DFT results

crystal & symmetry & system & method & remark & result \\
\hline
orthorhombic Zr$_2$NiAl$_5$ & Pbam & - & r²SCAN & - & (ρλ)_max (worst transport axis) 23.7 ×10⁻¹⁶ Ω m² \\
tetragonal MgIr$_2$Sn & P4/mmm & recoil-free γ-ray resonance absorption by tin-119 & r²SCAN & - & Sn IS vs. CaSnO$_3$ or SnO$_2$ 1.10 mm/s; Sn quadrupole splitting -0.17 mm/s; tin electric field gradient (V$_{zz}$) 2.09 ×10²¹ V/m²; EFG asymmetry parameter η at the Sn site 0.00 \\
rhombohedral perovskite LaCrO3 & - & (10-11) surface, half a plane of LaO termination above O & r2SCAN+U & - & surface energy γ 1.9 J/m2 \\
Mg2Zn3S4Se & I-4m2 & - & GGA-PBEsol & - & calculated bandgap energy 2.3 eV \\
monoclinic (NH$_4$)$_2$C$_4$O$_4$ & C2/m & - & r2SCAN+rVV10 & - & closest H–N contact distance 1.03 angstrom; C–C nearest-neighbor distance 1.21 angstrom; closest C–O contact distance 1.26 angstrom \\
non-crystalline CoFeB (atomic ratio Co:Fe:B = 40:40:20) & - & - & r²SCAN & a learned potential made the glass & specific mass 7.81 g/cm³ \\
monoclinic MgMn$_2$Ge$_4$O$_{12}$ & C2 & - & r2SCAN+U & - & elastic constant C$_{11}$ 191 GPa; elastic constant C$_{12}$ 81.1 GPa; elastic constant C$_{13}$ 89.8 GPa; elastic constant C$_{22}$ 171 GPa; elastic constant C$_{23}$ 70.8 GPa; elastic constant C$_{33}$ 196 GPa \\
orthorhombic NbFeB$_4$ & Pbam & - & r²SCAN & - & Nb 4d partial density of states at the Fermi level per eV per Nb atom 0.63; Fe 3d partial density of states at the Fermi level per eV per Fe atom 1.05; B 2p partial density of states at the Fermi level per eV per B atom 0.11 \\